First-principles data

1. hexagonal Ga₂CuAgO₄ (space group P6̄m2, hexagonal): DFT-r2SCAN unit cell volume 91.43 Å³, number of formula units Z 1